Formula & Space group & Theory & Result \\
\hline
orthorhombic NbTi2VO8 & Cmm2 & PET-OMat-S (machine-learned potential) & unit cell volume 269.5 Å³; number of atoms in the cell 24 \\
tetragonal HfMoRu2N2 & P4mm & DFT-PBE & unit cell volume (6 atoms) 76.68 Å³ \\
trigonal PbCaSb4O12 & P-31m & DFT-PBEsol & unit cell volume 252.9 Å³; number of atoms in the cell 18; volume per atom 14.05 Å³ \\
monoclinic ZrTi2Pt3GeSi2 & Cm & HSE12s & unit cell volume (18 atoms) 315.6 Å³ \\
tetragonal CuAgAl2Se4 & I-4 & DFT (LDA) & unit cell volume (16 atoms) 352.0 Å³ \\
tetragonal LaAsO4 & I41/amd & PET-OMAD-S (machine-learned potential) & unit cell volume (24 atoms) 368.9 Å³ \\
orthorhombic ScMn2SiC & Cmcm & DFT-r2SCAN & unit cell volume (Z = 4) 255.2 Å³; volume per atom 12.76 Å³ \\
monoclinic Hf4CN3 & C2/m & DFT-r2SCAN & unit cell volume 187.7 Å³; number of formula units Z 2 \\